Simulation summary

Nb3Rh3Pd2 [Immm] by r²SCAN -> real part ε_1 of the complex permittivity for 633 nm light 0.05, ε_2 at 633 nm 40